First-principles data

As measured, LiNbO3 (R3c) has an electronic permittivity of 4.5 (single crystal, at 1060 nm, square of refractive index at 1.06 um). Within HSE06 with independent particles, ilmenite-type LiNbO₃ (wavelength: 589) is found to have an absorption coefficient α at λ = 589 nm from the HSE06 band structure of 0 per μm, an ε∞ (HSE06-IPA) of 4.12 and a constringence from HSE06 hybrid-functional bands of 35.0.